First-principles data

Crystal; Space group; Theory; Result
MnIr; P4/mmm; MACE-MPA-0 (machine-learned potential); "unit cell volume 27.30 Å³; number of formula units Z 1; volume per atom 13.65 Å³"
Ti2AuAg; Pmma; DFT (PBEsol); unit cell volume (8 atoms) 131.4 Å³
CoW₂B₂; Immm; r2SCAN meta-GGA; "unit cell volume (10 atoms) 101.6 Å³; volume per atom 10.16 Å³"
potarite (HgPd); P4/mmm; r2SCAN meta-GGA; "unit cell volume 34.98 Å³; number of atoms in the cell 2; volume per atom 17.49 Å³"
BaNaSF; P4/nmm; DFT (PBEsol); unit cell volume (8 atoms) 175.2 Å³
Zn₃Mg₂O₅; R3m; HSE06 hybrid DFT; "unit cell volume (hexagonal axes) 356.7 Å³; number of atoms in the cell 30; volume per atom 11.89 Å³"
AgBaP; P6₃/mmc; SevenNet-l3i5 (machine-learned potential); "unit cell volume (6 atoms) 160.9 Å³; volume per atom 26.81 Å³"
MgCs₄F₆; R3̄c; r²SCAN+rVV10; unit cell volume (hexagonal axes, 66 atoms) 1417 Å³
C₄H₉PO₄Se; Pc; PET-OMat-S+D3(BJ) (machine-learned potential); "unit cell volume (Z = 2) 420.9 Å³; volume per atom 11.08 Å³"
VMnC; I-4m2; DFT (PBEsol); unit cell volume (12 atoms) 118.8 Å³
Cu₂Sn₂AsBiSb₂; C2; PET-MAD-S 1.6 (machine-learned potential); "unit cell volume (Z = 2) 449.9 Å³; volume per atom 28.12 Å³"
Al₅As₃Sb₂; R3m; DFT (PBEsol); "unit cell volume (hexagonal axes) 758.6 Å³; number of atoms in the cell 30"